crystal; space group; functional; result
trigonal ScAlIrO6; P-31c; r²SCAN; "average Bader volume of Sc 8.6 Å³; average Bader volume of Al 3.1 Å³; average Bader volume of Ir 10.5 Å³; average Bader volume of O 12.3 Å³"
SrAu4In; F-43m; r²SCAN; "average Bader volume of Sr 17.4 Å³; average Bader volume of Au 21.8 Å³; average Bader volume of In 23.2 Å³"
hexagonal Sc3IrZn3Ge2; P-62m; r²SCAN; "average Bader volume of Sc 11.5 Å³; average Bader volume of Ir 25.1 Å³; average Bader volume of Zn 14.8 Å³; average Bader volume of Ge 25.4 Å³"
hexagonal cesium lead carbonate fluoride (CsPb(CO3)F); P-6m2; r²SCAN; "average Bader volume of Cs 33.0 Å³; average Bader volume of Pb 21.5 Å³; average Bader volume of C 3.5 Å³; average Bader volume of O 15.6 Å³; average Bader volume of F 17.6 Å³"
Pb2MgWO6; Pnma; r²SCAN; "average Bader volume of Pb 19.8 Å³; average Bader volume of Mg 4.7 Å³; average Bader volume of W 8.6 Å³; average Bader volume of O 12.9 Å³"
monoclinic Rb2Y2UTe6; C2/m; r2SCAN+rVV10; "average Bader volume of Rb 30.5 Å³; average Bader volume of Y 16.5 Å³; average Bader volume of U 22.7 Å³; average Bader volume of Te 50.3 Å³"
monoclinic RbAl2Br8; C2/m; r2SCAN+rVV10; "average Bader volume of Rb 29.1 Å³; average Bader volume of Al 5.3 Å³; average Bader volume of Br 40.0 Å³"
monoclinic vanadyl trifluoride (VOF3); Cm; r2SCAN+rVV10; "average Bader volume of V 6.4 Å³; average Bader volume of O 14.0 Å³; average Bader volume of F 13.3 Å³"
triclinic FeC3O3Se; P-1; r2SCAN+rVV10; "average Bader volume of Fe 10.0 Å³; average Bader volume of C 10.3 Å³; average Bader volume of O 19.1 Å³; average Bader volume of Se 31.2 Å³"
Ba8IrAu2; C2/m; r2SCAN+rVV10; "average Bader volume of Ba 50.9 Å³; average Bader volume of Ir 43.6 Å³; average Bader volume of Au 47.2 Å³"
monoclinic Ac2Ta2O7Cl2; C2/m; r²SCAN; "average Bader volume of Ac 20.3 Å³; average Bader volume of Ta 9.6 Å³; average Bader volume of O 13.5 Å³; average Bader volume of Cl 26.1 Å³"
tetragonal Pd4Ag3Sb; I4/mmm; r²SCAN; "average Bader volume of Pd 16.6 Å³; average Bader volume of Ag 15.9 Å³; average Bader volume of Sb 17.8 Å³"
tetragonal Pd8Cu; I4/mmm; r²SCAN; "average Bader volume of Pd 15.0 Å³; average Bader volume of Cu 11.1 Å³"
ScZr2Ru; Immm; r²SCAN; "average Bader volume of Sc 12.3 Å³; average Bader volume of Zr 20.1 Å³; average Bader volume of Ru 28.9 Å³"
Ba4Nb2O9; P63/m; r²SCAN; "average Bader volume of Ba 25.4 Å³; average Bader volume of Nb 9.3 Å³; average Bader volume of O 16.2 Å³"
orthorhombic BaSrMgBi2; Cmc21; r2SCAN+rVV10; "average Bader volume of Ba 32.5 Å³; average Bader volume of Sr 21.2 Å³; average Bader volume of Mg 9.2 Å³; average Bader volume of Bi 60.8 Å³"